r2SCAN+D3(BJ) run on hexagonal In₂TeSe (space group P6₃mc, no. 186), freestanding sheet, 1L finished: cleavage energy = 0.25 J/m2
LDA run on orthorhombic SnSi₂C₃ (space group Imm2, no. 44), freestanding sheet, 2L (remark: doubtful) finished: cleavage energy = 0.17 J/m2
LDA run on trigonal Ge₂Sb₂S₅ (space group P3̄m1, no. 164), freestanding sheet, 1L finished: cleavage energy = 0.20 J/m2
PBE+D4 run on rhombohedral InGaSe₃ (space group R3m, no. 160), freestanding sheet, 1L finished: cleavage energy = 0.38 J/m2
LDA run on monoclinic SnSSe (space group C2/m, no. 12), freestanding sheet, 1L finished: cleavage energy = 0.23 J/m2
r2SCAN+D3(BJ) run on monoclinic HfZrS₄ (space group C2/m, no. 12), freestanding sheet, 1L finished: cleavage energy = 0.33 J/m2
rev-vdW-DF2 run on monoclinic NbSnS₂Se₂ (space group Cm, no. 8), freestanding sheet, 2L finished: cleavage energy = 0.39 J/m2
PBE+D3(BJ) run on rhombohedral BiSbTe₃ (space group R3m, no. 160), freestanding sheet, 2L finished: cleavage energy = 0.47 J/m2
LDA run on tetragonal Ni₂SeTe (space group P4mm, no. 99), freestanding sheet, 2L finished: cleavage energy = 0.62 J/m2
LDA run on NiSO (space group R3m), sheet, 2 layers finished: cleavage energy = 0.10 J/m2
PET-OMat-S+D3(BJ) (machine-learned potential) run on monoclinic W₃MoS₆Se₂ (space group Cm, no. 8), freestanding sheet, 2L finished: cleavage energy = 0.54 J/m2
r2SCAN+D3(BJ) run on rhombohedral BiI3 (space group R-3), sheet, 2 layers finished: cleavage energy = 0.18 J/m2
LDA run on 2H-NbS2 (space group P63/mmc), sheet, 3 layers finished: cleavage energy = 0.27 J/m2
rev-vdW-DF2 run on brucite-type H₂FeO₂, freestanding sheet, 2L (remark: doubtful) finished: cleavage energy = 0.54 J/m2
r2SCAN+D3(BJ) run on HfSn3S8 (space group C2/m), sheet, 1 layer finished: cleavage energy = 0.29 J/m2
LDA run on hexagonal SiC (space group P6̄m2, no. 187), freestanding sheet, 2L finished: cleavage energy = 0.29 J/m2
PET-OMat-S+D3(BJ) (machine-learned potential) run on WMoO4 (space group Cm), sheet, 1 layer finished: cleavage energy = 0.40 J/m2
PBEsol+D3(BJ) run on rhombohedral CNH₆F (space group R3m, no. 160), freestanding sheet, 1L finished: cleavage energy = 0.36 J/m2
PBEsol+D3(BJ) run on trigonal Ga₂SeS (space group P3̄m1, no. 164), freestanding sheet, 4L finished: cleavage energy = 0.50 J/m2
PET-OMat-S+D3(BJ) (machine-learned potential) run on trigonal HfSSe (space group P3̄m1, no. 164), freestanding sheet, 3L finished: cleavage energy = 0.43 J/m2
optB88-vdW run on hexagonal BN (space group P6̄m2, no. 187), freestanding sheet, 1L finished: cleavage energy = 0.54 J/m2
MACE-MPA-0+D3(BJ) (machine-learned potential) run on ZrV2O6H2 (space group P-3m1), sheet, 2 layers finished: cleavage energy = 0.08 J/m2
LDA run on ZrNCl (space group R-3m), sheet, 1 layer finished: cleavage energy = 0.15 J/m2
LDA run on graphite (C) (space group P6₃/mmc, no. 194), freestanding sheet, 2L finished: cleavage energy = 0.14 J/m2
PBE+D3(BJ) run on 1T-SnSe₂, freestanding sheet, 4L finished: cleavage energy = 0.37 J/m2
r2SCAN+D3(BJ)-ATM run on monoclinic YLuCl₆ (space group C2, no. 5), freestanding sheet, 2L finished: cleavage energy = 0.14 J/m2
r2SCAN+D3(BJ) run on monoclinic Sb₄Se₃Te₃ (space group Pm, no. 6), freestanding sheet, 1L finished: cleavage energy = 0.33 J/m2
PET-OMat-S+D3(BJ) (machine-learned potential) run on orthorhombic WMoSSe₃ (space group Pmn2₁, no. 31), freestanding sheet, 4L finished: cleavage energy = 0.57 J/m2
PET-OMAD-S+D3(BJ) (machine-learned potential) run on monoclinic WMo₂S₃Se₃ (space group Cm, no. 8), freestanding sheet, 1L finished: cleavage energy = 0.86 J/m2
PBE+D3(BJ) run on tetragonal MgSn₃O₄ (space group I4mm, no. 107), freestanding sheet, 2L finished: cleavage energy = 0.52 J/m2
SevenNet-0+D3(BJ) (machine-learned potential) run on MoW2S6 (space group Cm), sheet, 2 layers finished: cleavage energy = 0.54 J/m2
PBE+D3(BJ) run on tetradymite-type Bi₂Se₂Te, freestanding sheet, 1L finished: cleavage energy = 0.42 J/m2